Simulation summary

With r²SCAN, we obtain for the (112) surface of LaPdCd2 [Cmcm] (ending in PdCd over LaCd) a surface relaxation Δz of the outer Pd atoms (relative to the slab center, outward positive) of -0.24 angstrom and a surface relaxation Δz of the outer Cd atoms (relative to the slab center, outward positive) of -0.14 angstrom.

Calculations on PbCl2-type BaF2(001) surface (terminated by F over Ba) with r²SCAN yield a surface relaxation Δz of the outer F atoms (relative to the slab center, outward positive) of -0.17 angstrom.

With r²SCAN, we obtain for Li3NbO4(011) surface [P2/c, monoclinic] (terminated by Li2O over O) a surface relaxation Δz of the outer Li atoms (relative to the slab center, outward positive) of -0.07 angstrom and a surface relaxation Δz of the outer O atoms (relative to the slab center, outward positive) of 0.10 angstrom.

With r2SCAN+rVV10, we obtain for the (001) surface of Ag2SiTe3 [P21/c] (ending in Ag over Te) a surface relaxation Δz of the outer Ag atoms (relative to the slab center, outward positive) of -1.25 angstrom.

With r2SCAN+U, we obtain for RbMnCl3·2H2O(001) surface [P-1, triclinic] (terminated by H over Cl) a surface relaxation Δz of the outer H atoms (relative to the slab center, outward positive) of 0.07 angstrom.

With r²SCAN, we obtain for the (101) surface of CaZn2Si2 [I4/mmm] (ending in half a plane of Ca over Zn) a surface relaxation Δz of the outer Ca atoms (relative to the slab center, outward positive) of -0.34 angstrom.

Calculations on Ba7Pd(BO3)6(11-20) surface [R-3, rhombohedral] (terminated by half a plane of Ba2O2 over Ba) with r²SCAN yield a surface relaxation Δz of the outer O atoms (relative to the slab center, outward positive) of -0.12 angstrom and a surface relaxation Δz of the outer Ba atoms (relative to the slab center, outward positive) of -0.26 angstrom.

Calculations on ZrV2Ga4(100) surface [I4/mmm, tetragonal] (terminated by 2 Ga over ZrV2) with r²SCAN yield a surface relaxation Δz of the outer Ga atoms (relative to the slab center, outward positive) of -0.03 angstrom.

Calculations on YRhSi(100) surface [Pnma, orthorhombic] (terminated by half a plane of Y over Rh) with r²SCAN yield a surface relaxation Δz of the outer Y atoms (relative to the slab center, outward positive) of -0.24 angstrom.

With r²SCAN, we obtain for Cs2Li3GaO4(001) surface [Ibam, orthorhombic] (terminated by half a plane of Cs over 2 O) a surface relaxation Δz of the outer Cs atoms (relative to the slab center, outward positive) of -0.36 angstrom.

Calculations on InTe2Se(10-1) surface [P2_1/m, monoclinic] (terminated by Te (out of TeSe) over Se (out of TeSe) and Te) with r2SCAN+rVV10 yield a surface relaxation Δz of the outer Te atoms (relative to the slab center, outward positive) of -0.04 angstrom.

Calculations on the (11-22) surface of LiEu4(CN2)3I3 [P63/mmc] (ending in half a plane of Eu over half a plane of I, half a plane of N, half a plane of LiC, half a plane of N, half a plane of I, half a plane of Eu and N) with r²SCAN yield a surface relaxation Δz of the outer Eu atoms (relative to the slab center, outward positive) of -0.32 angstrom.

Calculations on Sr3NiScO6(001) surface [C2/c, monoclinic] (terminated by half a plane of Ni over O) with r2SCAN+U yield a surface relaxation Δz of the outer Ni atoms (relative to the slab center, outward positive) of -0.19 angstrom.

Calculations on BiSe2(31-2) surface [C2/m, monoclinic] (terminated by Se over Se, Se and Bi) with r2SCAN+rVV10 yield a surface relaxation Δz of the outer Se atoms (relative to the slab center, outward positive) of 0.06 angstrom.

Calculations on the (101) surface of CaCo2As2 [I4/mmm] (ending in half a plane of Ca over Co) with r²SCAN yield a surface relaxation Δz of the outer Ca atoms (relative to the slab center, outward positive) of -0.27 angstrom.

With r²SCAN, we obtain for the (001) surface of Sr2CuWO6 [I4/m] (ending in half a plane of Sr over O) a surface relaxation Δz of the outer Sr atoms (relative to the slab center, outward positive) of -0.48 angstrom.

With r²SCAN, we obtain for SmMn2Si2(001) surface [I4/mmm, tetragonal] (terminated by half a plane of Sm over Si) a surface relaxation Δz of the outer Sm atoms (relative to the slab center, outward positive) of -0.24 angstrom.

With r2SCAN+rVV10, we obtain for GeS(100) surface [P4/nmm, tetragonal] (terminated by GeS over GeS) a surface relaxation Δz of the outer Ge atoms (relative to the slab center, outward positive) of 0.15 angstrom and a surface relaxation Δz of the outer S atoms (relative to the slab center, outward positive) of -0.28 angstrom.

With r2SCAN+U, we obtain for Zn2Mo3O8(10-10) surface [P6_3mc, hexagonal] (terminated by 2 O over Zn2O2) a surface relaxation Δz of the outer O atoms (relative to the slab center, outward positive) of -0.06 angstrom.

With r²SCAN, we obtain for the (110) surface of Pr3InO [Pm-3m] (ending in half a plane of Pr over PrInO) a surface relaxation Δz of the outer Pr atoms (relative to the slab center, outward positive) of -0.13 angstrom.

Calculations on SrCu2As2(101) surface [I4/mmm, tetragonal] (terminated by As over Cu) with r²SCAN yield a surface relaxation Δz of the outer As atoms (relative to the slab center, outward positive) of -0.03 angstrom.

Calculations on the (0001) surface of Zr10Al6O [P-31m] (ending in half a plane of Zr2O over Zr3Al3) with r²SCAN yield a surface relaxation Δz of the outer Zr atoms (relative to the slab center, outward positive) of 0.02 angstrom and a surface relaxation Δz of the outer O atoms (relative to the slab center, outward positive) of -0.72 angstrom.

With r²SCAN, we obtain for FeRuO4(10-1) surface [P2_1/c, monoclinic] (terminated by 2 O over FeRu) a surface relaxation Δz of the outer O atoms (relative to the slab center, outward positive) of 0.08 angstrom.

Calculations on BiHfSbO6(10-10) surface [P-31c, trigonal] (terminated by half a plane of Bi2O4 over HfSb) with r²SCAN yield a surface relaxation Δz of the outer Bi atoms (relative to the slab center, outward positive) of -0.18 angstrom.

Calculations on KPrF4(001) surface [Pnma, orthorhombic] (terminated by K over F) with r²SCAN yield a surface relaxation Δz of the outer K atoms (relative to the slab center, outward positive) of -0.15 angstrom.

Calculations on the (111) surface of PuB6 [Pm-3m] (ending in 3 B over Pu) with r²SCAN yield a surface relaxation Δz of the outer B atoms (relative to the slab center, outward positive) of -0.14 angstrom.

With r2SCAN+U, we obtain for inverse trirutile V2WO6(100) surface (terminated by 3 O over V2W) a surface relaxation Δz of the outer O atoms (relative to the slab center, outward positive) of 0.08 angstrom.

Calculations on NaLi3BaB6O12(0001) surface [R-3, rhombohedral] (terminated by Ba over 3 O) with r²SCAN yield a surface relaxation Δz of the outer Ba atoms (relative to the slab center, outward positive) of -0.49 angstrom.

Calculations on YCo2RhSi2(110) surface [Imma, orthorhombic] (terminated by half a plane of Rh over Si) with r²SCAN yield a surface relaxation Δz of the outer Rh atoms (relative to the slab center, outward positive) of -0.26 angstrom.

With r2SCAN+U, we obtain for CrMoO4F(001) surface [P4/nmm, tetragonal] (terminated by CrO4F over 2 Mo) a surface relaxation Δz of the outer Cr atoms (relative to the slab center, outward positive) of -0.11 angstrom, a surface relaxation Δz of the outer O atoms (relative to the slab center, outward positive) of 0.11 angstrom and a surface relaxation Δz of the outer F atoms (relative to the slab center, outward positive) of -0.10 angstrom.

With r²SCAN, we obtain for the (001) surface of Sr2SnGe [P21/m] (ending in Sr over Sn) a surface relaxation Δz of the outer Sr atoms (relative to the slab center, outward positive) of -0.20 angstrom.

With r²SCAN, we obtain for SrCu2F8(001) surface [I422, tetragonal] (terminated by half a plane of Cu over 4 F) a surface relaxation Δz of the outer Cu atoms (relative to the slab center, outward positive) of -1.07 angstrom.